Calculated properties

compound & symmetry & theory & remark & result \\
\hline
Y$_4$SbS$_3$ & I4/mmm, No. 139 & BEEF-vdW & - & conventional cell volume (16 atoms) 379.0 Å³ \\
C15 YbAl$_2$ & - & r2SCAN & - & conventional cell volume (24 atoms) 479.3 Å³ \\
HfTiZr$_2$O$_8$ & P$\bar{4}$2m, No. 111 & PET-OMAD-S (machine-learned potential) & - & conventional cell volume (12 atoms) 128.1 Å³; volume per atom 10.68 Å³ \\
Sc$_2$PdAg & Fm$\bar{3}$m, No. 225 & PBEsol & - & conventional cell volume (16 atoms) 293.4 Å³ \\
Cu3SnP7 & P21/m & r2SCAN & - & conventional cell volume 388.5 Å³; number of formula units Z 2 \\
corundum-type In$_2$S$_3$ & - & PBEsol+D3(BJ) & - & conventional cell volume (hexagonal axes, Z = 6) 655.6 Å³ \\
rock-salt HfN & Fm$\bar{3}$m, No. 225 & PET-OMat-S (machine-learned potential) & - & conventional cell volume 93.20 Å³; number of atoms in the cell 8 \\
Ga$_5$NAs$_4$ & Imm2, No. 44 & r2SCAN & - & conventional cell volume 400.9 Å³; number of formula units Z 2 \\
W2B & I4/mcm & SCAN+rVV10 & - & conventional cell volume (12 atoms) 144.9 Å³; volume per atom 12.07 Å³ \\
antiperovskite Mg$_3$AsN & Pm$\bar{3}$m, No. 221 & r2SCAN & - & conventional cell volume (Z = 1) 74.30 Å³; volume per atom 14.86 Å³ \\
Sc$_6$RuSn$_2$ & P$\bar{6}$2m, No. 189 & r2SCAN & - & conventional cell volume 202.7 Å³; number of formula units Z 1 \\
cubic BaZrO$_3$ & - & MACE-MPA-0 (machine-learned potential) & - & conventional cell volume (5 atoms) 77.11 Å³ \\
K$_4$Na$_2$Co$_2$O$_5$ & P4$_2$/mnm, No. 136 & PBE+U & - & conventional cell volume (Z = 2) 501.5 Å³; volume per atom 19.29 Å³ \\
Mg$_3$GeN$_3$ & R$\bar{3}$, No. 148 & r2SCAN & - & conventional cell volume (hexagonal axes, Z = 6) 557.8 Å³ \\
Hf4TiZn & P4/mmm & r2SCAN & - & conventional cell volume 121.9 Å³; number of formula units Z 1 \\
Y$_3$Rh$_4$Sn & R$\bar{3}$m, No. 166 & r2SCAN & - & conventional cell volume (hexagonal axes) 456.2 Å³; number of formula units Z 3 \\
rutile-type ZrO$_2$ & - & rigid-ion Morse (force field) & - & conventional cell volume 76.75 Å³; number of formula units Z 2; volume per atom 12.79 Å³ \\
BaSrAgAs & F$\bar{4}$3m, No. 216 & LDA & - & conventional cell volume 445.7 Å³; number of formula units Z 4 \\
rhombohedral GeSe & R3m, No. 160 & rev-vdW-DF2 & - & conventional cell volume (hexagonal axes) 138.5 Å³; number of formula units Z 3; volume per atom 23.08 Å³ \\
BaSr$_2$ZrAl$_2$O$_9$ & P$\bar{3}$m1, No. 164 & optB88-vdW & - & conventional cell volume (Z = 1) 188.9 Å³ \\
breithauptite (NiSb) & - & PBE & - & conventional cell volume 70.69 Å³; number of atoms in the cell 4; volume per atom 17.67 Å³ \\
LiAgO & F-43m & PBEsol & - & conventional cell volume 149.6 Å³; number of atoms in the cell 12 \\
In$_2$Te & Cmcm, No. 63 & BEEF-vdW & - & conventional cell volume 420.9 Å³; number of atoms in the cell 12 \\
InGa$_3$Al$_2$P$_6$ & P3m1, No. 156 & PBEsol & - & conventional cell volume (Z = 1) 252.8 Å³; volume per atom 21.07 Å³ \\
Sc$_2$TiZnN & P4/mmm, No. 123 & PET-OMat-S (machine-learned potential) & - & conventional cell volume 79.75 Å³; number of atoms in the cell 5; volume per atom 15.95 Å³ \\
Ga$_8$P$_5$As$_3$ & Pm, No. 6 & revPBE & - & conventional cell volume 362.6 Å³; number of atoms in the cell 16 \\
Pu & P21/m & OFR2 & doubtful & conventional cell volume 275.4 Å³; number of atoms in the cell 16 \\
YNi4Au & F-43m & r2SCAN & - & conventional cell volume (Z = 4) 331.9 Å³ \\
Tl$_2$LiAgIBrCl$_2$ & Pmm2, No. 25 & PBEsol & - & conventional cell volume 227.6 Å³; number of atoms in the cell 8 \\
LiCr$_4$O$_2$N$_3$ & R$\bar{3}$m, No. 166 & r2SCAN & - & conventional cell volume (hexagonal axes, 30 atoms) 265.2 Å³ \\
ScAg$_3$Sb$_2$ & Amm2, No. 38 & r2SCAN+rVV10 & - & conventional cell volume 3379 Å³; number of atoms in the cell 156 \\
MgTiCu$_4$In$_2$ & P4/mmm, No. 123 & HSEsol & - & conventional cell volume 120.0 Å³; number of formula units Z 1 \\